Computed values

Nb3 W5 (C2) by rSCAN => calculated band gap E_g 0.0 eV
Ti5CuSb2 (I4/mcm) by DFT-r2SCAN => 3d-projected local density of states at the Fermi level per eV per titanium atom 1.11, 3d-projected local density of states at the Fermi level per eV per copper atom 0.19, 5s-projected local density of states at the Fermi level per eV per antimony atom 0.008, 5p-projected local density of states at the Fermi level per eV per antimony atom 0.059
Lu3Si5 on top of Si(100), with segregated Ga by DFT-r2SCAN => specific interface energy γ_i 0.73 J/m^2
BaLa2Zn3 (P4/mmm), neutral Zn vacancy (14-fold site), 24-atom cell, from the pure elements by DFT-r2SCAN => E_form 1.2 eV
HfMo2 on top of AlGaSb2(110) by DFT-r2SCAN => specific interface energy γ_i 0.51 J/m^2
Nb4 Ni1 (010) surface (Fmmm), film 4.3 angstroms in thickness by DFT-r2SCAN => work function Φ 4.3 eV
Ce1 O4 Sn1 (P4/nmm), periodic 2/2 multilayer by DFT-r2SCAN => E_form -2.6 eV atom⁻¹
Ca1 Fe1 O6 Te1 (P-31c) by r2SCAN+U (remark: Force constants that were fitted to randomly displaced supercells do give a clearly imaginary mode, which these waves may have missed) => square root of the per-axis mean-square displacement (MSD) of Ca at 298 K 0.088 Å, square root of the per-axis mean-square displacement (MSD) of Fe at 298 K 0.072 Å, square root of the per-axis mean-square displacement (MSD) of Te at 298 K 0.068 Å, square root of the per-axis mean-square displacement (MSD) of O at 298 K 0.088 Å